Calculated properties

| compound | symmetry | system | functional | remark | result | lab value |
|---|---|---|---|---|---|---|
| TaAgPd | Ama2 | - | PBEsol+DMFT | - | electronic heat capacity coefficient γ 2.082 mJ/(mol K²) | - |
| amorphous Si oxynitride with 27% N | - | - | r2SCAN+rVV10 | a learned potential made the glass | vibrational entropy at 300 K 1.48 k_B per atom; zero-point energy 107 meV/atom | - |
| Y2ZnPd3 | R-3m | - | PBEsol+DMFT | - | electronic heat capacity coefficient γ 6.990 mJ/(mol K²) | - |
| Ge3SbSe6 | P21/m | - | r2SCAN+rVV10 | - | energy above hull 107 meV/atom; cohesive energy 3.29 eV/atom; states at Fermi level 0.18 per eV per atom; unenhanced Sommerfeld coefficient 4.3 mJ/(mol K²); density 5.35 g/cm³; formation energy with spin-orbit coupling -0.171 eV/atom | - |
| TiSnTe6 | Pm | - | PBEsol+DMFT | - | electronic heat capacity coefficient γ 7.528 mJ/(mol K²) | - |
| Ti2MnFe | P4/mmm | P4/mmm-ordered, unlike-pair fraction 33% | PBEsol+DMFT | - | electronic heat capacity coefficient γ 13.780 mJ/(mol K²) | - |
| Y3Mg2Pt3In | Amm2 | - | r²SCAN | - | energy above hull 5 meV/atom; cohesive energy 4.96 eV/atom; states at Fermi level 0.67 per eV per atom; unenhanced Sommerfeld coefficient 14.31 mJ/(mol K²); density 8.75 g/cm³; formation energy with spin-orbit coupling -1.032 eV/atom | - |
| IrPt2 | P-3m1 | - | r²SCAN | - | lowest optical phonon at the zone centre (negative if imaginary) 80.82 cm⁻¹; mean linear thermal expansion coefficient at 300 K 8.317 10⁻⁶/K; thermal expansion coefficient across the c axis at 300 K 8.206 10⁻⁶/K; thermal expansion coefficient along the c axis at 300 K 8.538 10⁻⁶/K; mean Grüneisen parameter at 300 K 2.729; heat capacity at constant pressure at 300 K 76.92 J/(mol K) | - |
| YAuZn3 | P21/m | - | r²SCAN | - | energy above hull 39 meV/atom; cohesive energy 2.86 eV/atom; states at Fermi level 0.38 per eV per atom; unenhanced Sommerfeld coefficient 4.50 mJ/(mol K²); density 8.95 g/cm³; formation energy with spin-orbit coupling -0.486 eV/atom | - |
| Ru2Co4PtGeSi4 | I4mm | - | PBEsol+DMFT | - | electronic heat capacity coefficient γ 44.35 mJ/(mol K²) | - |
| EuPt2(SO4)4 | C2/m | - | r²SCAN | - | energy above hull 0.0 meV/atom; cohesive energy 4.50 eV/atom; states at Fermi level 0.36 per eV per atom; unenhanced Sommerfeld coefficient 19.6 mJ/(mol K²); density 4.64 g/cm³; formation energy with spin-orbit coupling -1.427 eV/atom | - |
| tantalum phosphide (TaP) | I41md | - | r²SCAN | - | energy above hull 0.0 meV/atom; cohesive energy 6.70 eV/atom; states at Fermi level 0.04 per eV per atom; unenhanced Sommerfeld coefficient 0.18 mJ/(mol K²); density 11.19 g/cm³; formation energy with spin-orbit coupling -1.027 eV/atom | density 10.9 g/cm³ (NbAs type) |
| amorphous SiO0.317N1.122 | - | - | r2SCAN+rVV10 | a learned potential made the glass | vibrational entropy at 300 K 1.25 k_B per atom; zero-point energy 111 meV/atom | - |
| Ba2Mn(BO3)2 | R-3m | - | r2SCAN+U | - | isochoric heat capacity (50 K) 45 J/(mol K); isochoric heat capacity (100 K) 102 J/(mol K); isochoric heat capacity (200 K) 162 J/(mol K); isochoric heat capacity (298 K) 194 J/(mol K); isochoric heat capacity (600 K) 241 J/(mol K); isochoric heat capacity (1000 K) 260 J/(mol K) | - |
| HfTiO | P3m1 | - | PBEsol+DMFT | - | electronic heat capacity coefficient γ 2.352 mJ/(mol K²) | - |
| InAsSe | Pnma | element: In | PBEsol, harmonic | relaxed again to a volume 8% smaller than its try's | zero-point energy by PBEsol 24.4 meV per atom; vibrational entropy at 298 K by PBEsol 123.6 J/(mol K); mean frequency of In's vibrations by PBEsol 114 cm⁻¹; mean force constant of In by PBEsol 122 N/m | - |
| stannite-type Cu2MnGeTe4 | - | - | r2SCAN+rVV10 | - | isochoric heat capacity (50 K) 83.2 J/(mol K); isochoric heat capacity (100 K) 146.4 J/(mol K); isochoric heat capacity (200 K) 183.2 J/(mol K); isochoric heat capacity (298 K) 192.0 J/(mol K); isochoric heat capacity (600 K) 197.6 J/(mol K); isochoric heat capacity (1000 K) 199.2 J/(mol K) | - |
| LaYO2Te | I4mm | - | r²SCAN | - | isochoric heat capacity (50 K) 34.0 J/(mol K); isochoric heat capacity (100 K) 63.5 J/(mol K); isochoric heat capacity (200 K) 95.5 J/(mol K); isochoric heat capacity (298 K) 109.0 J/(mol K); isochoric heat capacity (600 K) 120.0 J/(mol K); isochoric heat capacity (1000 K) 123.0 J/(mol K) | - |
| LaPd2Bi2 | P21/m | - | r2SCAN+rVV10 | - | energy above hull 56 meV/atom; cohesive energy 4.37 eV/atom; states at Fermi level 0.46 per eV per atom; unenhanced Sommerfeld coefficient 5.40 mJ/(mol K²); density 10.43 g/cm³; formation energy with spin-orbit coupling -0.680 eV/atom | - |
| La3Sc2Zn3 | Immm | - | r²SCAN | - | energy above hull 67 meV/atom; cohesive energy 3.26 eV/atom; states at Fermi level 0.96 per eV per atom; unenhanced Sommerfeld coefficient 18.08 mJ/(mol K²); density 5.64 g/cm³ | - |
| La3Pt4Ga2 | C2/m | - | r²SCAN | - | energy above hull 64 meV/atom; cohesive energy 5.57 eV/atom; states at Fermi level 0.58 per eV per atom; unenhanced Sommerfeld coefficient 12.24 mJ/(mol K²); density 11.06 g/cm³; formation energy with spin-orbit coupling -1.083 eV/atom | - |
| W2HfVS8 | Pma2 | 2/2 superlattice | PBEsol+DMFT | - | electronic heat capacity coefficient γ 14.18 mJ/(mol K²) | - |
| YNi2Sb | P63/mmc | - | PBEsol+DMFT | - | electronic heat capacity coefficient γ 11.956 mJ/(mol K²) | - |
| Si(SeO3)2 | P21/c | - | r²SCAN | - | isochoric heat capacity (50 K) 18.9 J/(mol K); isochoric heat capacity (100 K) 53.1 J/(mol K); isochoric heat capacity (200 K) 112.5 J/(mol K); isochoric heat capacity (298 K) 151.2 J/(mol K); isochoric heat capacity (600 K) 199.8 J/(mol K); isochoric heat capacity (1000 K) 215.1 J/(mol K) | - |